Calculated properties

Compound	Symmetry	Method	Permittivity at 633 nm (ε1)	Permittivity at 633 nm (ε2)
BaAgIn₂Pb	I4mm	r²SCAN	-5.3	23
SrPd₄Ge	C2/m	r²SCAN	-4.0	14